{"formula": "C14H18CuN4O14", "sg": "P-1, triclinic", "xc": "r²SCAN+rVV10", "site moments (Cu) [μB]": 0.70}
{"formula": "Sn2Eu2O7 pyrochlore", "xc": "DFT-r2SCAN", "site moments (Eu) [μB]": 5.97}